We ran PET-OMat-S (machine-learned potential) on Fe2CoPd3 [P4/mmm] and found that its volume of the conventional unit cell (Z = 1) is 81.77 Å³. We ran r2SCAN+U on monoclinic O4TiV [P2/c] and found that its volume of the conventional unit cell (12 atoms) is 120.4 Å³. When TaPt8 [I4/mmm] is calculated with DFT-PBEsol, the volume of the conventional unit cell (18 atoms) is 272.8 Å³. We ran DFT-PBE on tetragonal tantalum phosphide (TaP) [I41md] and found that its volume of the conventional unit cell is 127.3 Å³, its number of atoms in the cell is 8 and its volume per atom is 15.91 Å³. We ran r2SCAN+rVV10 on Rb3MoI3Br3 [P63] and found that its volume of the conventional unit cell is 989.4 Å³ and its number of formula units Z is 2. When trigonal ordered TiS0.25Se0.25Te1.5 [P3m1] is calculated with rev-vdW-DF2, the volume of the conventional unit cell (12 atoms) is 305.8 Å³. When Mn2CoPt [P4/mmm] is calculated with SevenNet-l3i5 (machine-learned potential), the volume of the conventional unit cell is 54.62 Å³ and the number of atoms in the cell is 4. When orthorhombic BGdMgO4 [Pnma] is calculated with DFT-r2SCAN, the volume of the conventional unit cell (Z = 4) is 280.3 Å³.